1. monoclinic SrSn₂Br₆ (space group C2/m): rev-vdW-DF2 volume of the conventional unit cell 582.7 Å³, number of formula units Z 2, volume per atom 32.37 Å³
2. rhombohedral InCr₃Tc₂Se₈ (space group R-3m): r2SCAN meta-GGA volume of the conventional unit cell (hexagonal axes, Z = 3) 914.8 Å³
3. orthorhombic Li₄CuNCl₂ (space group Immm): HISS volume of the conventional unit cell 247.2 Å³, number of atoms in the cell 16
4. rhombohedral CsMnF₃ (space group R-3m): r2SCAN meta-GGA volume of the conventional unit cell (hexagonal axes, 60 atoms) 1039 Å³, volume per atom 17.32 Å³
5. Mg2ZrTiO6 (space group P4/mmm): DFT (PBEsol) volume of the conventional unit cell (10 atoms) 123.5 Å³, volume per atom 12.35 Å³
6. tetragonal Mg₂YPt₂ (space group I4/mmm): MS0 volume of the conventional unit cell 197.5 Å³, number of atoms in the cell 10, volume per atom 19.75 Å³
7. SiGe (space group P-6m2): SCAN volume of the conventional unit cell (4 atoms) 85.15 Å³, volume per atom 21.29 Å³
8. monoclinic PtNi₃SiGe₃ (space group Pm): DFT (PBE) volume of the conventional unit cell (Z = 1) 114.5 Å³